Computed values

monoclinic Y2CuSb4 (yttrium copper antimonide) (C2/m)
functional: r²SCAN+rVV10
unit cell volume (Z = 4): 690.8 Å³
volume per atom: 24.67 Å³

hexagonal CdTe
functional: DFT (LDA)
volume of the conventional unit cell: 132.8 Å³
number of atoms in the cell: 4

orthorhombic HRhS2 (Pmn21)
functional: vdW-DF-cx
unit cell volume: 124.7 Å³
number of atoms in the cell: 8
volume per atom: 15.58 Å³

triclinic BaPbF6 (barium lead fluoride) (P1)
functional: r²SCAN+rVV10
cell volume: 480.3 Å³
number of atoms in the cell: 32

Cd2ZnSeTe2 (P3m1)
functional: PET-OMAD-S (machine-learned potential)
unit cell volume (12 atoms): 361.1 Å³
volume per atom: 30.10 Å³

tetragonal Ge2HfSnO6 (I4/m)
functional: DFT (PBEsol)
conventional cell volume (20 atoms): 250.5 Å³
volume per atom: 12.52 Å³

Al2S3 (Cc)
functional: PET-OMat-S+D3(BJ) (machine-learned potential)
cell volume: 418.6 Å³
number of formula units Z: 4

CaCdRuZn3 (R3m)
functional: PET-OMAD-S (machine-learned potential)
conventional cell volume (hexagonal axes, Z = 3): 301.4 Å³